Crystal & Space group & Theory & Result \\
\hline
CsRb3Hg2Pb2 & Pm, monoclinic & DFT-r2SCAN & avg. Bader vol. (Cs) 45.0 Å³; avg. Bader vol. (Rb) 35.5 Å³; avg. Bader vol. (Hg) 43.9 Å³; avg. Bader vol. (Pb) 57.6 Å³ \\
CaMoB4 & P6/mmm, hexagonal & DFT-r2SCAN & avg. Bader vol. (Ca) 11.7 Å³; avg. Bader vol. (Mo) 11.8 Å³; avg. Bader vol. (B) 9.2 Å³ \\
Hf6AlP2 & P-62m, hexagonal & DFT-r2SCAN & avg. Bader vol. (Hf) 17.1 Å³; avg. Bader vol. (Al) 18.9 Å³; avg. Bader vol. (P) 23.1 Å³ \\
Cs2TeS2 & Cmc21, orthorhombic & r2SCAN+rVV10 & avg. Bader vol. (Cs) 37.6 Å³; avg. Bader vol. (Te) 35.6 Å³; avg. Bader vol. (S) 33.5 Å³ \\
La3CoBi & Pm, monoclinic & r2SCAN+rVV10 & avg. Bader vol. (La) 27.1 Å³; avg. Bader vol. (Co) 23.2 Å³; avg. Bader vol. (Bi) 43.6 Å³ \\
RhBiP & P21/c, monoclinic & DFT-r2SCAN & avg. Bader vol. (Rh) 17.1 Å³; avg. Bader vol. (Bi) 24.1 Å³; avg. Bader vol. (P) 18.0 Å³ \\
β-manganese sulfide & - & DFT-r2SCAN & avg. Bader vol. (Mn) 13.8 Å³; avg. Bader vol. (S) 28.7 Å³ \\
Ti2CoCu & Fm-3m, cubic & DFT-r2SCAN & avg. Bader vol. (Ti) 10.5 Å³; avg. Bader vol. (Co) 17.9 Å³; avg. Bader vol. (Cu) 16.7 Å³ \\
Pt6Cu2B & Fm-3m, cubic & DFT-r2SCAN & avg. Bader vol. (Pt) 16.7 Å³; avg. Bader vol. (Cu) 10.8 Å³; avg. Bader vol. (B) 4.5 Å³ \\
BaMo2O2(P2O7)2 & P21/c, monoclinic & r2SCAN+U & avg. Bader vol. (Ba) 24.4 Å³; avg. Bader vol. (Mo) 9.7 Å³; avg. Bader vol. (P) 2.8 Å³; avg. Bader vol. (O) 15.6 Å³ \\
K3V3O8 & P-3m1, trigonal & r2SCAN+U & avg. Bader vol. (K) 18.2 Å³; avg. Bader vol. (V) 7.6 Å³; avg. Bader vol. (O) 15.7 Å³ \\
LaAu2Al2 & I4/mmm, tetragonal & DFT-r2SCAN & avg. Bader vol. (La) 22.4 Å³; avg. Bader vol. (Au) 32.5 Å³; avg. Bader vol. (Al) 8.9 Å³ \\
CaGe2NbO7 & C2 & DFT-r2SCAN & avg. Bader vol. (Ca) 12.2 Å³; avg. Bader vol. (Ge) 7.8 Å³; avg. Bader vol. (Nb) 10.8 Å³; avg. Bader vol. (O) 15.1 Å³ \\
C13H8ClNO3 & P-1, triclinic & r2SCAN+rVV10 & avg. Bader vol. (C) 9.6 Å³; avg. Bader vol. (H) 6.9 Å³; avg. Bader vol. (O) 15.8 Å³; avg. Bader vol. (N) 7.1 Å³; avg. Bader vol. (Cl) 30.2 Å³ \\
Ca7SnGe2N2 & Cmmm, orthorhombic & DFT-r2SCAN & avg. Bader vol. (Ca) 14.7 Å³; avg. Bader vol. (Sn) 52.2 Å³; avg. Bader vol. (Ge) 39.6 Å³; avg. Bader vol. (N) 19.9 Å³ \\
BaMgAgSb2 & I-4m2, tetragonal & r2SCAN+rVV10 & avg. Bader vol. (Ba) 28.8 Å³; avg. Bader vol. (Mg) 7.2 Å³; avg. Bader vol. (Ag) 25.2 Å³; avg. Bader vol. (Sb) 40.3 Å³ \\